Computed values

CaMnFeSi2 [I-4m2, tetragonal] / r²SCAN / maximum on-site magnetic moment: 3.03 Bohr magnetons / volume magnetization μ0M: 0.00 T / magnitude of the spin polarization at the Fermi level: 0.00 % / FM stabilisation energy against the most favourable competing order: -6 meV per magnetic atom
Nd9Th [R-3m, rhombohedral] / r2SCAN+rVV10 (remark: 4f moments left out) / maximum on-site magnetic moment: 0.26 Bohr magnetons / volume magnetization μ0M: 0.00 T / magnitude of the spin polarization at the Fermi level: 0.00 % / FM stabilisation energy against the most favourable competing order: -41 meV per magnetic atom
BaFe2O3(OH)2·9H2O [P-1, triclinic] / r2SCAN+U+rVV10 / maximum on-site magnetic moment: 3.69 Bohr magnetons / volume magnetization μ0M: 0.00 T / FM stabilisation energy against the most favourable competing order: -244 meV per magnetic atom
Cr2O(PO4) [Pnma, orthorhombic] / r2SCAN+U / maximum on-site magnetic moment: 3.12 Bohr magnetons / volume magnetization μ0M: 0.00 T / FM stabilisation energy against the most favourable competing order: -41 meV per magnetic atom
YNiO2 [C2/m, monoclinic] / r2SCAN+U / maximum on-site magnetic moment: 0.94 Bohr magnetons / volume magnetization μ0M: 0.00 T / FM stabilisation energy against the most favourable competing order: -3.7 meV per magnetic atom
WNiRu [P21/m, monoclinic] / r²SCAN (remark: the magnetic order is undecided) / maximum on-site magnetic moment: 0.37 Bohr magnetons / volume magnetization μ0M: 0.08 T / magnitude of the spin polarization at the Fermi level: 1 % / FM stabilisation energy against the most favourable competing order: 0.0 meV per magnetic atom
Fe4S3 [P63, hexagonal] / r2SCAN+rVV10 / maximum on-site magnetic moment: 2.95 Bohr magnetons / volume magnetization μ0M: 0.00 T / FM stabilisation energy against the most favourable competing order: -100 meV per magnetic atom
B1 cerium(III) nitride / r²SCAN (remark: the magnetic order is undecided) / maximum on-site magnetic moment: 0.60 Bohr magnetons / volume magnetization μ0M: 0.25 T / magnitude of the spin polarization at the Fermi level: 66 % / FM stabilisation energy against the most favourable competing order: 3 meV per magnetic atom